First-principles data

formula & space group & theory & per-axis rms displacement of Pd atoms from equilibrium at 0 K [Å] & per-axis rms displacement of Si atoms from equilibrium at 0 K [Å] & per-axis rms displacement of S atoms from equilibrium at 0 K [Å] \\
\hline
PdSiS$_3$ & C2/m & r²SCAN+rVV10 & 0.039 & 0.050 & 0.052 \\